First-principles data

YScB₂N₄ [R3̄m], temperature: 300 by Boltzmann equation in the hybrid HSE06 => mean phonon thermal conductivity at 300 K from Boltzmann transport with the HSE06 hybrid functional 22.62 W/(m K), κL along the lowest-κ direction at 300 K (HSE06, BTE) 20.43 W/(m K), anisotropy factor κ_lat(max)/κ_lat(min) at T = 300 K from the BTE with the HSE06 hybrid functional 1.32, avg. phonon linewidth/frequency (300 K, BTE, HSE06) 1.28 %, ratio of coherences' conductivity κC to total lattice thermal conductivity at 300 K (Boltzmann equation, HSE06) 1.76 %